First-principles data

At the r²SCAN level, orthorhombic GeIn<sub>5</sub> (Cmmm) shows a volume of the unit cell (Z = 2) of 300.4 Å³.
According to MACE-MPA-0 (machine-learned potential), Sr2Au2CoO2S2 (I4/mmm) has a volume of the unit cell (18 atoms) of 309.8 Å³ and a volume per atom of 17.21 Å³.
At the GGA-PBEsol level, monoclinic Al<sub>4</sub>MnPd<sub>2</sub> (C2/m) shows a volume of the unit cell of 207.0 Å³ and a number of formula units Z of 2.
At the MACE-MPA-0 (machine-learned potential) level, tetragonal O<sub>6</sub>PbSn<sub>2</sub>Sr (I-42m) shows a volume of the unit cell (Z = 2) of 276.6 Å³ and a volume per atom of 13.83 Å³.